Simulation summary

formula; symmetry; system; functional; result
AgCu2TaSe4; P-42m, #111; Mg-on-Cu substitution (Mg_Cu); r2SCAN+rVV10 with HSE06 band edges; "unpaired-spin count for q = +1 0.00; unpaired-spin count for q = 0 1"
Mg3Zn3S2Se2Te2; P1; -; r2SCAN meta-GGA; formation energy from the elements -1.05 eV/atom
LiUNpSe4; Imma; -; r2SCAN+rVV10; V/N 29.2 Å³/atom
AuBi3O6; P2/m, #10; -; mBJ; computed Eg 1.89 eV
PbSnS2; -; film, in (10-10) orientation,, parent-cubic {211} orientation, thickness of about 8 Å, with replacement of the outermost lead by zinc; HSE06 hybrid DFT; CBM depth below vacuum 4.03 eV
C4H6HgN8; I41/a, #88; (100) slab, terminated by half a layer of N, with CH beneath, from the bulk band edges; HSE06 hybrid DFT; CBM depth below vacuum 2.28 eV
Pd2Au6Ga; P-1, #2; -; r2SCAN meta-GGA; resistivity–mean free path product along the worst axis 11.5 ×10⁻¹⁶ Ω m²
ordered CdS0.2Se0.8; I4/m, #87; -; r2SCAN meta-GGA; formation energy from the elements -0.66 eV/atom